trigonal Se in P3121 / rVV10 / unit cell volume (3 atoms) 80.30 Å³ / volume per atom 26.77 Å³
Au6 Ga1 Zn1 in Cmmm / BEEF-vdW / cell volume (16 atoms) 286.6 Å³ / volume per atom 17.91 Å³
AlInSe2 in P4/mmm / r2SCAN+SOC / volume of the unit cell 91.76 Å³ / number of atoms in the cell 4
Hg4ZnS4Te in Imm2 / PET-MAD-S 1.6 (machine-learned potential) / cell volume V 526.3 Å³ / number of atoms in the cell 20